Simulation summary

r²SCAN predicts that PdZn₂Al₆ (space group Immm) has a conventional cell volume (Z = 2) of 308.5 Å³.